Compound  Symmetry  System  Theory  Result
SbBO<sub>3</sub>  P2<sub>1</sub>/c, monoclinic  at 600 K  r2SCAN+rVV10  lattice thermal conductivity along the a axis within a single 100 nm grain 1.4 W/m·K; lattice thermal conductivity along the b axis within a single 100 nm grain 0.98 W/m·K; lattice thermal conductivity κ<sub>L</sub> of an individual 100 nm crystallite along the c axis 1.2 W/m·K
Mn-Ga compound MnGa<sub>4</sub>  Im-3m, cubic  -  DFT (r2SCAN)  1D u<sub>rms</sub>(Mn) at 0 K 0.036 angstrom; 1D u<sub>rms</sub>(Ga) at 0 K 0.046 angstrom